DFT results

ZrTi2Ni4As4 in No. 6; HSE06 + SOC; intrinsic thermopower along the third most conductive direction at 300 K -10 μV/K; intrinsic thermopower along the third most conductive direction at 600 K -19 μV/K; intrinsic thermopower along the third most conductive direction at 900 K -26 μV/K
MgHg2Te3 in I-4m2; DFT-PBEsol; lowest q = 0 optical phonon frequency ν_opt (minus sign if imaginary) 21.44 cm⁻¹
Ca5(PO4)3F (pentacalcium fluoride triphosphate) in No. 176; DFT-PBE; ΔH_f -2.99 eV atom⁻¹ [observed: formation enthalpy -3.3916 eV/atom (apatite, 298.15 K)]
BaLaAlO4 in No. 19; r²SCAN+U ΔSCF, scaled to measurement; estimated position of the lowest-energy 4f–5d absorption of trivalent cerium 3.25 eV
YMo2Fe2 in No. 139; r²SCAN + SOC; magnetocrystalline anisotropy energy per unit volume -0.25 MJ/m³; magnetocrystalline anisotropy energy -0.066 meV per magnetic atom
cubic potassium manganese fluoride (100) on a cubic gallium antimonide (100) substrate; r²SCAN+rVV10 with HSE06 band edges; valence band step from GaSb to KMnF3 -2.69 eV; conduction band step from GaSb to KMnF3 1.77 eV
1L platinum diselenide/iridium ditelluride; r²SCAN+rVV10; ideal work of separation (unrelaxed) 0.349 J/m²; equilibrium interlayer distance d_eq 3.156 Å; WF of the contact 5.135 eV
Mg4Pt2Ga3 in C2/m; DFT-r2SCAN; elastic stiffness C46 -14.2 GPa